Computed values

ZnGeF4 (P-1) was studied in r2SCAN+rVV10 and r2SCAN, where its electron Fröhlich coupling constant equals 4.37, its polaron binding energy E_pol (electron) equals 192 meV, its electron polaron effective mass equals 2.4 m_0, its valence-band Fröhlich constant equals 8.90 and its effective LO phonon energy ħω_LO equals 41 meV.

BaTi(AsO4)2 (C2/m) was studied in r2SCAN, where its electron Fröhlich coupling constant equals 5.23, its polaron binding energy E_pol (electron) equals 319 meV and its effective LO phonon energy ħω_LO equals 57 meV.